First-principles data

At the r²SCAN+rVV10 level, a-Si36.2Al5.4O14N44.4 (remark: a learned potential made the glass) shows a vibrational entropy at 300 K of 1.29 k_B per atom and a zero-point energy of 109 meV/atom. At the DFT-r2SCAN level, CuPt12Zn3 (space group P4/mmm) shows an energy above hull of 0.0 meV/atom, a cohesive energy of 5.09 eV/atom, a states at Fermi level of 0.80 per eV per atom, an unenhanced Sommerfeld coefficient of 30.2 mJ/(mol K²), a density of 18.37 g/cm³ and a formation energy with spin-orbit coupling of -0.288 eV/atom. According to DFT-r2SCAN, BaY2F8 (BYF) (space group C2/m) has an isochoric heat capacity (50 K) of 45 J/(mol K), an isochoric heat capacity (100 K) of 120 J/(mol K), an isochoric heat capacity (200 K) of 208 J/(mol K), an isochoric heat capacity (298 K) of 240 J/(mol K), an isochoric heat capacity (600 K) of 265 J/(mol K) and an isochoric heat capacity (1000 K) of 271 J/(mol K). Measurements on it find a heat capacity of 230 J/(mol K) (monoclinic). At the r²SCAN+rVV10 level, C12H4F6 (space group C2/c) shows an isochoric heat capacity (50 K) of 55 J/(mol K), an isochoric heat capacity (100 K) of 103 J/(mol K), an isochoric heat capacity (200 K) of 183 J/(mol K), an isochoric heat capacity (298 K) of 249 J/(mol K), an isochoric heat capacity (600 K) of 385 J/(mol K) and an isochoric heat capacity (1000 K) of 462 J/(mol K). According to r²SCAN+rVV10, Br2CY2 (space group R-3m) has an isochoric heat capacity (50 K) of 34.5 J/(mol K), an isochoric heat capacity (100 K) of 74.0 J/(mol K), an isochoric heat capacity (200 K) of 103.5 J/(mol K), an isochoric heat capacity (298 K) of 113.5 J/(mol K), an isochoric heat capacity (600 K) of 121.5 J/(mol K) and an isochoric heat capacity (1000 K) of 123.5 J/(mol K). According to DFT-r2SCAN, InSiV6 (space group Pm-3) has an energy above hull of 105 meV/atom, a cohesive energy of 4.56 eV/atom, a states at Fermi level of 1.34 per eV per atom, an unenhanced Sommerfeld coefficient of 25.36 mJ/(mol K²) and a density of 6.61 g/cm³. According to DFT-r2SCAN, MgV2O6 (magnesium metavanadate) (space group C2/m) has an isochoric heat capacity (50 K) of 21.6 J/(mol K), an isochoric heat capacity (100 K) of 65.7 J/(mol K), an isochoric heat capacity (200 K) of 127.8 J/(mol K), an isochoric heat capacity (298 K) of 161.1 J/(mol K), an isochoric heat capacity (600 K) of 201.6 J/(mol K) and an isochoric heat capacity (1000 K) of 215.1 J/(mol K). In the lab, it shows a heat capacity of 39.47 cal/(mol K) (298 K). At the DFT-PBEsol level, C3Cd2MgN6 (space group C2/m) shows a mean electronic relative permittivity of 4.231, a mean linear thermal expansion coefficient at 300 K of 10.53 10⁻⁶/K, a mean Grüneisen parameter at 300 K of 1.238, a heat capacity at constant pressure at 300 K of 207.8 J/(mol K), an entropy at 298.15 K of 227.4 J/(mol K) and a long-wavelength refractive index (mean over directions) of 2.057. According to ab initio molecular dynamics (r²SCAN, at a learned potential's melting point), Y4AuAl12 (space group Im-3m) has a heat of fusion by ab initio dynamics of 359 kJ/mol, a change of volume on melting of 8.1 %, a volume of the crystal at the calculated melting point, by ab initio dynamics of 20.40 Å³ per atom, a density of the melt at the calculated melting point, by ab initio dynamics of 3.88 g/cm³, a mean diffusion coefficient of the melt's atoms at the calculated melting point, by ab initio dynamics of 1.3 10⁻⁵ cm²/s and a density of states at the Fermi level of the melt at the calculated melting point, by ab initio dynamics of 0.49 per eV and atom. According to PBEsol+DMFT, NiV3 (space group Pm-3n) has an electronic heat capacity coefficient γ of 18.360 mJ/(mol K²). At the PET-OMAD-S (machine-learned potential) level, CsCl-type InPd shows a mean linear thermal expansion coefficient at 300 K of 17.67 10⁻⁶/K, a mean Grüneisen parameter at 300 K of 2.844, a heat capacity at constant pressure at 300 K of 50.84 J/(mol K) and an entropy at 298.15 K of 86.98 J/(mol K). At the DFT-r2SCAN level, Cd2MgSc (space group Fm-3m) shows an energy above hull of 0.0 meV/atom, a cohesive energy of 2.25 eV/atom, a states at Fermi level of 0.35 per eV per atom, an unenhanced Sommerfeld coefficient of 3.32 mJ/(mol K²) and a density of 5.84 g/cm³.